formula  space group  method  result
Ba<sub>2</sub>OICl  Ima2, orthorhombic  r²SCAN+rVV10  conventional cell volume 645.2 Å³; number of formula units Z 4
AgNa<sub>2</sub>InO<sub>2</sub>  I4mm, tetragonal  r²SCAN+D4  cell volume (Z = 2) 201.5 Å³
Sc<sub>4</sub>Ga<sub>3</sub>BN<sub>8</sub>  P3m1, trigonal  GGA-PBEsol  unit cell volume (16 atoms) 194.5 Å³
Pa<sub>3</sub>CeC<sub>4</sub>  P4/mmm, tetragonal  r²SCAN+rVV10  unit-cell volume 132.4 Å³; number of atoms in the cell 8; volume per atom 16.55 Å³